Simulation summary

| crystal | symmetry | functional | formation energy from the elements [eV atom⁻¹] |
|---|---|---|---|
| F6 Ir1 Mg1 | R-3 | hybrid DFT (HSE06) | -2.4 |
| Ag4 Co1 Sn1 | C2/m | GAM | 0.2 |